Simulation summary

BaP$_{2}$TeO$_{8}$ (space group R32) by r²SCAN shifted to the HSE06 gap with spin–orbit coupling => ordinary refractive index at 589 nm 1.96, n$_{c}$(589 nm) 2.00
Ca$_{4}$PSe$_{2}$Br (space group P2/m) by r²SCAN+rVV10 shifted to the HSE06 gap => index of refraction for b-polarized light (589 nm) 2.49, index of refraction at 589 nm for light polarized 38° from the c-axis 2.52, refractive index for 589 nm light polarised at an angle of 19° to the a-axis 2.58
Na4Sc3PuS8 (space group R-3m) by r²SCAN shifted to the HSE06 gap => ordinary refractive index at 589 nm 2.84, n$_{c}$(589 nm) 2.30
RbCdTiCl6 (space group Cc) by r²SCAN+U+rVV10 shifted to the HSE06 gap => index of refraction at 589 nm for light polarized 15° from the c-axis 1.73, index of refraction for b-polarized light (589 nm) 1.76, refractive index for 589 nm light polarised at an angle of 15° to the a-axis 1.77
C15H15NO4S (space group P-1) by r²SCAN+rVV10 shifted to the HSE06 gap => n(589 nm) at 55° from the b axis 1.69, refractive index for 589 nm light polarised at an angle of 29° to the a-axis 1.77, n(589 nm) at 46° from the b axis 1.90
Cs2LaTa6O3Br15 (space group P-31c) by r²SCAN+rVV10 shifted to the HSE06 gap => ordinary refractive index at 589 nm 2.49, n$_{c}$(589 nm) 2.47
2H-molybdenum(IV) sulfide (space group P6$_{3}$/mmc) by r²SCAN+rVV10 shifted to the HSE06 gap => ordinary refractive index at 589 nm 5.16, n$_{c}$(589 nm) 3.11 [experiment: refractive index 4.33 (2H molybdenite, at 589 nm, in the basal plane), refractive index 4.7 (molybdenite, at 589.3 nm)]
Na$_{3}$SiTe$_{3}$ (space group P2$_{1}$/c) by r²SCAN+rVV10 shifted to the HSE06 gap => refractive index for 589 nm light polarised at an angle of 59° to the a-axis 2.50, index of refraction at 589 nm for light polarized 29° from the c-axis 2.66, index of refraction for b-polarized light (589 nm) 2.67
Pb2Bi2Se5 (space group P-3m1) by r²SCAN shifted to the HSE06 gap with spin–orbit coupling => ordinary refractive index at 589 nm 5.00, n$_{c}$(589 nm) 5.23
K$_{2}$PbZr$_{3}$O$_{8}$ (space group R3m) by r²SCAN shifted to the HSE06 gap => ordinary refractive index at 589 nm 2.02, n$_{c}$(589 nm) 1.87
La$_{3}$SmN$_{4}$ (space group P2/c) by r²SCAN shifted to the HSE06 gap => refractive index for 589 nm light polarised at an angle of 34° to the a-axis 2.65, index of refraction at 589 nm for light polarized 54° from the c-axis 2.70, index of refraction for b-polarized light (589 nm) 2.71
YBe$_{3}$P$_{3}$ (space group R$\bar{3}$) by r²SCAN shifted to the HSE06 gap => ordinary refractive index at 589 nm 3.81, n$_{c}$(589 nm) 4.51
RbTlCaF$_{4}$ (space group I4mm) by r²SCAN shifted to the HSE06 gap => ordinary refractive index at 589 nm 1.63, n$_{c}$(589 nm) 1.62
Tl$_{2}$BeCl$_{4}$ (space group P2$_{1}$/m) by r²SCAN+rVV10 shifted to the HSE06 gap => index of refraction for b-polarized light (589 nm) 2.00, refractive index at 589 nm nearly normal to the bc plane 2.02, index of refraction at 589 nm for light polarized 10° from the c-axis 2.02
C$_{9}$H$_{18}$N$_{4}$O$_{5}$ (space group P2$_{1}$) by r²SCAN+rVV10 shifted to the HSE06 gap => refractive index for 589 nm light polarised at an angle of 40° to the a-axis 1.60, index of refraction at 589 nm for light polarized 40° from the c-axis 1.67, index of refraction for b-polarized light (589 nm) 1.69
Al$_{2}$Te$_{5}$ (space group I4/m) by r²SCAN+rVV10 shifted to the HSE06 gap => ordinary refractive index at 589 nm 5.63, n$_{c}$(589 nm) 3.13
SrAl$_{2}$Se$_{2}$S$_{2}$ (space group Cccm) by r²SCAN+rVV10 shifted to the HSE06 gap => refractive index at 589 nm for light polarized along a 2.31, index of refraction for b-polarized light (589 nm) 2.18, n$_{c}$(589 nm) 2.26
KTiI$_{3}$ (space group P1) by r²SCAN+U+rVV10 shifted to the HSE06 gap => refractive index at 589 nm nearly normal to the ac plane 2.01, index of refraction at 589 nm for light polarized 4° from the c-axis 2.02, refractive index at 589 nm for light polarized along a 2.07
Cs$_{2}$AgF$_{8}$ (space group C2/m) by r²SCAN shifted to the HSE06 gap => index of refraction for b-polarized light (589 nm) 1.04, index of refraction at 589 nm for light polarized 25° from the c-axis 1.29, refractive index for 589 nm light polarised at an angle of 41° to the a-axis 2.51
Cs$_{3}$La$_{2}$NpS$_{6}$ (space group C2/m) by r²SCAN+rVV10 shifted to the HSE06 gap => RI (λ = 589 nm, ⊥ ab plane) 2.19, refractive index for 589 nm light polarised at an angle of 36° to the a-axis 2.56, n(589 nm) at 36° from the b axis 2.57
KBe$_{2}$AsH$_{2}$ (space group Cmcm) by r²SCAN shifted to the HSE06 gap => refractive index at 589 nm for light polarized along a 2.12, index of refraction for b-polarized light (589 nm) 2.28, n$_{c}$(589 nm) 2.26
RbBi$_{2}$Cl$_{7}$ (space group Cmmm) by r²SCAN shifted to the HSE06 gap with spin–orbit coupling => refractive index at 589 nm for light polarized along a 2.33, index of refraction for b-polarized light (589 nm) 2.51, n$_{c}$(589 nm) 2.91
RbNiInBr$_{6}$ (space group P312) by r²SCAN+U+rVV10 shifted to the HSE06 gap => ordinary refractive index at 589 nm 1.91, n$_{c}$(589 nm) 1.86
Zn(O$_{2}$)F$_{2}$ (space group P2/c) by r²SCAN+rVV10 shifted to the HSE06 gap => index of refraction for b-polarized light (589 nm) 1.44, n$_{c}$(589 nm) 1.45, refractive index at 589 nm for light polarized along a 1.54
NaCu$_{2}$H$_{3}$S$_{2}$O$_{10}$ (space group C2/m) by r²SCAN shifted to the HSE06 gap => index of refraction at 589 nm for light polarized 25° from the c-axis 1.63, index of refraction for b-polarized light (589 nm) 1.67, refractive index for 589 nm light polarised at an angle of 54° to the a-axis 1.76 [experiment: refractive index 1.655 (natrochalcite, at 589 nm)]
Ba$_{2}$LaMoO$_{6}$ (space group C2/m) by r²SCAN+U shifted to the HSE06 gap => refractive index for 589 nm light polarised at an angle of 26° to the a-axis 2.24, n(589 nm) at 18° from the b axis 2.26, index of refraction at 589 nm for light polarized 54° from the c-axis 2.32
Rb$_{3}$WF$_{7}$ (space group P4/mbm) by r²SCAN+U shifted to the HSE06 gap => ordinary refractive index at 589 nm 1.53, n$_{c}$(589 nm) 1.54
NaSrAlF$_{6}$ (space group Pna2$_{1}$) by r²SCAN shifted to the HSE06 gap => refractive index at 589 nm for light polarized along a 1.40, index of refraction for b-polarized light (589 nm) 1.41, n$_{c}$(589 nm) 1.41
CsNaTe (space group P4/nmm) by r²SCAN+rVV10 shifted to the HSE06 gap => ordinary refractive index at 589 nm 2.19, n$_{c}$(589 nm) 2.20
SrPbGeS4 (space group P21/m) by r²SCAN+rVV10 shifted to the HSE06 gap => refractive index for 589 nm light polarised at an angle of 4° to the a-axis 2.65, index of refraction for b-polarized light (589 nm) 2.66, refractive index at 589 nm for light polarized nearly perpendicular to the ab plane 2.76
thallium calcium chloride (TlCaCl$_{3}$) (space group Cmcm) by r²SCAN+rVV10 shifted to the HSE06 gap => refractive index at 589 nm for light polarized along a 1.92, index of refraction for b-polarized light (589 nm) 1.92, n$_{c}$(589 nm) 1.91
NaRuO(AsO4) (space group C2/c) by r²SCAN shifted to the HSE06 gap => refractive index at 589 nm normal to the bc plane 2.05, index of refraction for b-polarized light (589 nm) 2.10, n$_{c}$(589 nm) 4.00